First-principles data

Compound, Theory, Remark, Computed electronic band gap of the slab model [eV]
a-SiO2/mostly crystalline HfO2 interface with a 50/50 Dy/Ga mixed-oxide layer, r2SCAN with HSE06's opening, a learned potential made the glass; 4f levels left out, 5.030